Simulation summary

orthorhombic Au4GeZn [Fddd]
functional: PBEsol
conventional cell volume: 832.8 Å³
number of formula units Z: 8

rhombohedral In2Mg3S6 [R3]
functional: r²SCAN+rVV10
unit cell volume (hexagonal axes): 803.6 Å³
number of atoms in the cell: 33

trigonal NbPtSSe3 [P3m1]
functional: r²SCAN+D3(BJ)
unit cell volume (6 atoms): 128.9 Å³

rhombohedral Co3NiSn4 [R3]
functional: PBEsol
conventional cell volume (hexagonal axes, Z = 3): 370.9 Å³

trigonal GaGeP [P3m1]
functional: r²SCAN
volume of the conventional unit cell (Z = 2): 126.8 Å³

trigonal AlInO8W2 [P-3m1]
functional: r²SCAN
volume of the unit cell (12 atoms): 209.0 Å³
volume per atom: 17.42 Å³

cubic AlGaNi2 [Fm-3m]
functional: WC
unit-cell volume: 190.4 Å³
number of formula units Z: 4

Be2C [Fm-3m]
functional: LDA
unit-cell volume: 78.36 Å³
number of formula units Z: 4

monoclinic BiScSe3 [P2_1/m]
functional: PBEsol
unit cell volume (10 atoms): 271.0 Å³
volume per atom: 27.10 Å³

rhombohedral La2MgO6Ti [R-3]
functional: r²SCAN
conventional cell volume (hexagonal axes, Z = 3): 364.3 Å³

rhombohedral Mo2Ti2Zr [R-3m]
functional: r²SCAN+SOC
volume of the unit cell (hexagonal axes, 15 atoms): 261.3 Å³

cubic Mn2O7Re2 [Fd-3m]
functional: PET-OMat-S (machine-learned potential)
volume of the conventional unit cell: 1064 Å³
number of formula units Z: 8
volume per atom: 12.10 Å³

tetragonal lutetium oxychloride [P4/nmm]
functional: r²SCAN+rVV10
unit-cell volume: 95.29 Å³
number of formula units Z: 2
volume per atom: 15.88 Å³

HgZn3Se3Te [Imm2]
functional: PBEsol
unit cell volume: 809.3 Å³
number of formula units Z: 4

BaPd5Ga2 [Immm]
functional: PET-OMat-S (machine-learned potential)
unit-cell volume: 306.2 Å³
number of formula units Z: 2
volume per atom: 19.14 Å³

orthorhombic Cr7V3W2 [Immm]
functional: SevenNet-0 (machine-learned potential)
cell volume V: 307.3 Å³
number of formula units Z: 2

monoclinic Al4As3In2N3 [Cm]
functional: PET-OMAD-S (machine-learned potential)
conventional cell volume: 417.7 Å³
number of atoms in the cell: 24

orthorhombic Mo11V [Immm]
functional: r²SCAN
unit cell volume: 370.4 Å³
number of atoms in the cell: 24

Ni6IrPt [P4/mmm]
functional: PBEsol
unit cell volume: 91.86 Å³
number of formula units Z: 1

orthorhombic Be3MgSeTe3 [Amm2]
functional: HSE06
cell volume: 379.6 Å³
number of atoms in the cell: 16
volume per atom: 23.72 Å³

orthorhombic BrCl2Li2Rb [Immm]
functional: PBEsol
conventional cell volume (12 atoms): 285.8 Å³

K3Ag3SbAs [R3m]
functional: r²SCAN
unit cell volume (hexagonal axes): 706.3 Å³
number of formula units Z: 3

monoclinic C2N4Nb5Ta [Cm]
functional: PET-OMat-S (machine-learned potential)
volume of the conventional unit cell: 285.4 Å³
number of formula units Z: 2

trigonal ordered Ga0.5Al0.5P [P3m1]
functional: PET-OMat-S (machine-learned potential)
conventional cell volume (12 atoms): 250.7 Å³